Hf₃Zr₂S₁₀ in C2/m by PET-OMat-S+D3(BJ) (machine-learned potential) → volume of the unit cell (30 atoms) 648.8 Å³
VCu₂ in Immm by r2SCAN → volume of the conventional unit cell (Z = 2) 71.80 Å³
HfSnO₄ in Pnc2 by MACE-MPA-0 (machine-learned potential) → unit cell volume (12 atoms) 148.3 Å³, volume per atom 12.36 Å³
weberite-type La₃TaO₇ in Cmcm by PET-MAD-S 1.6+D3(BJ) (machine-learned potential) → unit-cell volume 648.8 Å³, number of atoms in the cell 44, volume per atom 14.75 Å³
willemite-type zinc germanate by PBEsol → unit cell volume (hexagonal axes) 1675 Å³, number of atoms in the cell 126, volume per atom 13.30 Å³
CdSc₂S₄ thiospinel by HSE06 → volume of the unit cell (Z = 8) 1250 Å³
TiTa₂Nb₃ in P4/mmm by OFR2 → cell volume (Z = 1) 105.3 Å³
Mn₄NiIr₃ in I4/mmm by r2SCAN → volume of the unit cell (16 atoms) 218.6 Å³, volume per atom 13.66 Å³
CdHgSSe in P3m1 by vdW-DF → cell volume 232.7 Å³, number of formula units Z 2
Zn₄Ga₅Al₃O₁₆ in R3m by r2SCAN → volume of the unit cell (hexagonal axes) 841.7 Å³, number of formula units Z 3
Al₂CGe in P6₃/mmc by PBEsol → unit-cell volume 104.8 Å³, number of formula units Z 2
Y3Ru2Cu in P4/mmm by PET-OMat-S (machine-learned potential) → conventional cell volume (Z = 1) 121.2 Å³
Pt₂PBr in R3m by PBE+D3(BJ) → volume of the unit cell (hexagonal axes, 12 atoms) 236.9 Å³
CuPdF₅ in C2/c by r2SCAN+rVV10 → unit cell volume (28 atoms) 345.8 Å³
pyrochlore lutetium titanate by HSE06 → unit-cell volume (Z = 8) 997.9 Å³
Ni₂PdGe in P4/mmm by r2SCAN → unit cell volume 49.32 Å³, number of formula units Z 1
LuCuSn in P6₃mc by PET-MAD-S 1.6 (machine-learned potential) → unit-cell volume (6 atoms) 121.5 Å³
Rb2VMnF6 in Fm-3m by SevenNet-0 (machine-learned potential) → unit cell volume (40 atoms) 628.7 Å³, volume per atom 15.72 Å³
Ti3WRu4 in R-3m by r2SCAN → volume of the unit cell (hexagonal axes) 348.4 Å³, number of formula units Z 3, volume per atom 14.52 Å³
In₂PBi in I-42d by r2SCAN → volume of the conventional unit cell 502.8 Å³, number of atoms in the cell 16, volume per atom 31.43 Å³
TaNbRu in Fmmm by r2SCAN+rVV10 → volume of the unit cell 409.4 Å³, number of formula units Z 8
Pd₂Au in C2/c by r2SCAN+SOC → unit cell volume 189.2 Å³, number of formula units Z 4
NbSe₂ (niobium diselenide) in I4₁/amd by PBE → cell volume V 270.9 Å³, number of formula units Z 4
Hf₂SbAs in P-4m2 by r2SCAN → unit cell volume 119.6 Å³, number of formula units Z 1, volume per atom 29.91 Å³
GdYPb in P6₃/mmc by r2SCAN → unit cell volume (6 atoms) 173.1 Å³, volume per atom 28.85 Å³
La₂Ru₂GeSi in P4mm by MACE-MPA-0 (machine-learned potential) → volume of the conventional unit cell 131.8 Å³, number of atoms in the cell 6
wolframite-type indium tantalate by r2SCAN → conventional cell volume (Z = 2) 145.1 Å³
LiInSe₂ (lithium indium diselenide) in R-3m by MACE-MPA-0 (machine-learned potential) → unit cell volume (hexagonal axes) 262.5 Å³, number of atoms in the cell 12
Al₇C₃N₃ in P6₃mc by r2SCAN → cell volume 288.3 Å³, number of atoms in the cell 26
Al₃PAsSb in Cm by r2SCANh → cell volume V 575.8 Å³, number of formula units Z 4
Na₃LiO₂ in Pn-3m by PBEsol+D3(BJ) → unit cell volume 147.4 Å³, number of atoms in the cell 12, volume per atom 12.29 Å³
LaSiAl₃ in I4mm by PET-MAD-S 1.6 (machine-learned potential) → conventional cell volume (10 atoms) 199.1 Å³, volume per atom 19.91 Å³